DFT results

[r2SCAN+rVV10] orthorhombic GeAsSe (Pnna): volume of the conventional unit cell (Z = 8) = 617.0 Å³
[LAK] LiSrAl3N4 (P-1): unit-cell volume (36 atoms) = 418.0 Å³
[DFT-r2SCAN] NbFe4Si2 (P42/mnm): cell volume = 178.4 Å³, number of formula units Z = 2
[HISS] Au4SnGeSb2 (Imma): cell volume V (32 atoms) = 702.8 Å³
[DFT (LDA)] MnP-type WP (Pnma): cell volume V (Z = 4) = 112.4 Å³, volume per atom = 14.06 Å³
[MACE-MPA-0 (machine-learned potential)] orthorhombic Cs2TaOBr3Cl2 (Fmm2): unit cell volume = 1284 Å³, number of formula units Z = 4
[DFT-r2SCAN] hexagonal Co3Rh (P63/mmc): unit cell volume = 93.20 Å³, number of atoms in the cell = 8
[MACE-MPA-0 (machine-learned potential)] orthorhombic MoW (Cmm2): unit cell volume = 190.3 Å³, number of formula units Z = 6
[rMS-RPBEl] TiCrRu6 (P4/mmm): conventional cell volume (Z = 1) = 108.8 Å³
[AM05] trigonal SrIrRhO6 (P312): unit cell volume = 124.0 Å³, number of formula units Z = 1, volume per atom = 13.78 Å³
[DFT (LDA)] trigonal SiC (P3m1): unit-cell volume (6 atoms) = 63.33 Å³
[DFT-r2SCAN] K3NbO4 (I-42m): conventional cell volume (Z = 2) = 318.6 Å³
[r2SCAN+rVV10] wurtzite BeS: unit cell volume (4 atoms) = 57.45 Å³
[optB88-vdW] monoclinic WMo3SeTe7 (Pm): unit cell volume = 321.7 Å³, number of formula units Z = 1, volume per atom = 26.81 Å³
[DFT-r2SCAN] SrIn2GeO6 (Iba2): unit cell volume (160 atoms) = 2166 Å³
[DFT-r2SCAN] tetragonal La8Ge5Se (I-4): unit cell volume = 815.1 Å³, number of formula units Z = 2